We ran vdW-DF-C09 on W3Mo5N8 in P-3m1 and found that its unit cell volume is 159.8 Å³ and its number of formula units Z is 1. When KPt$_2$Se$_3$ in R-3m, rhombohedral is calculated with r2SCAN, the unit cell volume (hexagonal axes) is 926.5 Å³, the number of atoms in the cell is 36 and the volume per atom is 25.73 Å³. When Ba$_8$N$_4$BrClI$_2$ in P2/m, monoclinic is calculated with HSE06, the volume of the conventional unit cell is 480.9 Å³, the number of formula units Z is 1 and the volume per atom is 30.06 Å³. We ran PBEsol on Ag$_2$AuVSe$_4$ in P-42m, tetragonal (remark: doubtful: two programs disagree under PBEsol) and found that its unit cell volume (Z = 1) is 217.5 Å³. We ran r2SCAN on Ba$_2$Au$_2$CS in P-6m2, hexagonal and found that its volume of the unit cell is 143.2 Å³ and its number of formula units Z is 1. When Sr$_2$Rh in Pnma, orthorhombic is calculated with r2SCAN, the volume of the conventional unit cell is 360.7 Å³, the number of atoms in the cell is 12 and the volume per atom is 30.06 Å³. We ran r2SCAN on zinc-blende ZnTe and found that its volume of the unit cell is 228.7 Å³ and its number of atoms in the cell is 8. We ran PBEsol on Ba$_3$SrV$_2$O$_8$ in Amm2, orthorhombic and found that its cell volume V is 393.5 Å³, its number of formula units Z is 2 and its volume per atom is 14.05 Å³. When Zr$_2$MoC$_2$ in P4/mbm, tetragonal is calculated with PET-OMAD-S (machine-learned potential), the unit-cell volume is 125.9 Å³ and the number of formula units Z is 2. We ran PBEsol on lead telluride in Cmcm, orthorhombic and found that its cell volume is 271.9 Å³ and its number of formula units Z is 4. When Au2Se2BrCl in P1 is calculated with HSE06+D3(BJ), the volume of the unit cell is 155.8 Å³ and the number of atoms in the cell is 6. We ran PBEsol on L21 InAg$_2$Dy and found that its unit-cell volume (16 atoms) is 328.8 Å³.